DFT results

Calculations on strontium zinc tungstate (Sr2ZnWO6) (P21/c, #14) with r2SCAN yield a W–O nearest-neighbor distance of 1.92 Å, a Zn–O nearest-neighbor distance of 2.09 Å and a Sr–O nearest-neighbor distance of 2.54 Å.
With r2SCAN, we obtain for ScPtGa5 intermetallic (P4/mmm, #123) a Pt–Ga nearest-neighbor distance of 2.56 Å, a Ga–Ga nearest-neighbor distance of 2.82 Å and a Sc–Ga nearest-neighbor distance of 2.86 Å.
Calculations on barium niobium arsenide (Ba3NbAs4) (Pnma, #62) with r²SCAN+rVV10 yield a Nb–As nearest-neighbor distance of 2.42 Å and a Ba–As nearest-neighbor distance of 3.24 Å.
With r2SCAN, we obtain for Sc6Ni5 intermetallic (Immm, #71) a Sc–Ni nearest-neighbor distance of 2.64 Å.
Calculations on strontium thorium zirconium arsenide (Sr3Th2ZrAs6) (C2/m, #12) with r²SCAN+rVV10 yield a Zr–As nearest-neighbor distance of 2.83 Å, a Th–As nearest-neighbor distance of 2.97 Å and a Sr–As nearest-neighbor distance of 3.11 Å.
With r2SCAN, we obtain for Ca4Au5Ga3 intermetallic (Cm, #8) an Au–Ga nearest-neighbor distance of 2.57 Å, a Ca–Au nearest-neighbor distance of 3.05 Å and a Ca–Ga nearest-neighbor distance of 3.12 Å.
Calculations on cesium neptunium chloride (Cs3NpCl8) (Cc, #9) with r²SCAN+U yield a Np–Cl nearest-neighbor distance of 2.58 Å and a Cs–Cl nearest-neighbor distance of 3.37 Å.
Calculations on La11Ni4Al9 intermetallic (Cmmm, #65) with r2SCAN yield a Ni–Al nearest-neighbor distance of 2.74 Å, a La–Ni nearest-neighbor distance of 2.83 Å and a La–Al nearest-neighbor distance of 3.24 Å.
Calculations on Cs2RhAgH6 (P-3m1) with r2SCAN yield a Rh–H nearest-neighbor distance of 1.67 Å, an Ag–H nearest-neighbor distance of 2.20 Å and a Cs–H nearest-neighbor distance of 3.19 Å.
Calculations on Rb2NpI4Cl2 (C2/m, #12) with r²SCAN+U yield a Np–Cl nearest-neighbor distance of 2.58 Å, a Np–I nearest-neighbor distance of 3.02 Å and a Rb–Cl nearest-neighbor distance of 3.41 Å.
With r2SCAN, we obtain for Mg7Au intermetallic (Fm-3m, #225) a Mg–Au nearest-neighbor distance of 3.08 Å and a Mg–Mg nearest-neighbor distance of 3.08 Å.
Calculations on Co5Ge3 (Cmcm) with r2SCAN yield a Co–Ge nearest-neighbor distance of 2.29 Å and a Co–Co nearest-neighbor distance of 2.39 Å.